Formula, Theory, Interlayer binding energy [meV/Å²], Separation between the two sheets [Å], Interfacial dipole shift [eV]
PtSe2/WS2 vdW heterojunction, r2SCAN+rVV10, 16.0, 3.46, 0.0106
WSSe/MoS2 vdW heterojunction, r2SCAN+rVV10, 17.95, 3.501, -0.077
ZrNCl/PtSe2 vdW heterojunction, r2SCAN+rVV10, 12.68, 3.436, -0.102
PtTeSe/GaGeTe vdW heterojunction, r2SCAN+rVV10, 14.26, 3.578, 0.285